Simulation summary

rMS-RPBEl run on Ta2Y3N5O2 in I4/mmm (remark: doubtful) finished: hole effective mass (harmonic mean over directions) = 0.892 m₀
mBEEF run on C11H24Cl6In2Te2 in P-1 finished: hole effective mass (harmonic mean over directions) = 4.140 m₀
DFT (PBEsol) run on RbSnAs in R3m finished: hole effective mass (harmonic mean over directions) = 0.231 m₀, shear modulus (VRH average) = 17.29 GPa, Young's modulus (Voigt–Reuss–Hill average) = 42.94 GPa, elastic stiffness coefficient c11 = 55.75 GPa, elastic stiffness coefficient c12 = 17.55 GPa
r2SCAN meta-GGA run on ordered MgSnS0.5Te1.5 in P4mm (remark: doubtful: the gap is so narrow that the bands may be inverted) finished: hole effective mass (harmonic mean over directions) = 0.129 m₀
TM run on ordered Mg0.2Zn0.4Hg0.4Te in Imm2 finished: hole effective mass (harmonic mean over directions) = 0.171 m₀
DFT-LDA run on ordered K0.5Rb2.5AgBr2 in C2/m (remark: doubtful) finished: hole effective mass (harmonic mean over directions) = 1.615 m₀
HSE06 hybrid DFT run on AlSc2Cs3Sb3H3 in R3 (remark: doubtful) finished: hole effective mass (harmonic mean over directions) = 1.629 m₀
N12 run on TlKI2 in R-3m, under an applied pressure of 4 GPa finished: hole effective mass (harmonic mean over directions) = 0.673 m₀